Computed values

| compound | space group | theory | result |
|---|---|---|---|
| TiTaGe2Si2 | C2 | PBEsol | conventional cell volume 178.3 Å³; number of atoms in the cell 12 |
| Mg$_3$Be$_4$Se$_2$Te$_5$ | R3m, #160 | PET-MAD-S 1.6+D3(BJ) (machine-learned potential) | unit-cell volume (hexagonal axes) 1041 Å³; number of atoms in the cell 42 |
| Cu$_2$BiO$_4$ | Fddd, #70 | r2SCAN | unit cell volume (Z = 8) 698.3 Å³ |
| Ga$_3$CuSc$_2$ | P3m1, #156 | PBEsol | unit cell volume (Z = 1) 100.6 Å³; volume per atom 16.77 Å³ |